First-principles data

formula, symmetry, theory, result
Pt2RhGe, I4/mcm, r2SCAN meta-GGA, unit cell volume (Z = 4) 236.0 Å³
Cu4Bi4Hf2O8SeS3, "Amm2, #38", r2SCAN meta-GGA, unit cell volume (44 atoms) 644.5 Å³
HfSi2C3, Imm2, DFT (PBEsol), unit cell volume (12 atoms) 143.3 Å³
TaGe, "F-43m, #216", r²SCAN+rVV10, unit cell volume 196.1 Å³; number of atoms in the cell 8; volume per atom 24.51 Å³
Ti2SeS, Imm2, DFT (PBEsol), unit cell volume 123.5 Å³; number of atoms in the cell 8
LiNi4Zn3, "Pmmm, #47", r2SCAN meta-GGA, unit cell volume (Z = 1) 90.80 Å³
TaV2C2, "C2, #5", r2SCAN meta-GGA, unit cell volume (Z = 8) 445.6 Å³; volume per atom 11.14 Å³
Rb3Na2Br5, "I4/mmm, #139", r²SCAN+D3(BJ), unit cell volume 705.7 Å³; number of formula units Z 2
Ba2CaSe3, P-3m1, r2SCAN meta-GGA, unit cell volume (6 atoms) 198.0 Å³
In3GaAs4, "R3m, #160", PET-OMAD-S (machine-learned potential), unit cell volume (hexagonal axes) 645.7 Å³; number of formula units Z 3; volume per atom 26.90 Å³
SrSi4O9, "Pbcm, #57", r2SCAN meta-GGA, unit cell volume (Z = 4) 782.9 Å³
CaMgCu2P2, "P-3m1, #164", MACE-MPA-0 (machine-learned potential), unit cell volume (Z = 1) 101.3 Å³; volume per atom 16.89 Å³
CaScCu2Pb2, "P-3m1, #164", SevenNet-0 (machine-learned potential), unit cell volume 136.5 Å³; number of formula units Z 1; volume per atom 22.75 Å³
HoRuB2, "Pnma, #62", r2SCAN meta-GGA, unit cell volume 196.2 Å³; number of atoms in the cell 16
Nb2Co3NiSi4, P-4m2, PET-OMat-S (machine-learned potential), unit cell volume (10 atoms) 129.1 Å³
AlB3P4, Imm2, PBE+D3(BJ), unit cell volume (Z = 2) 270.9 Å³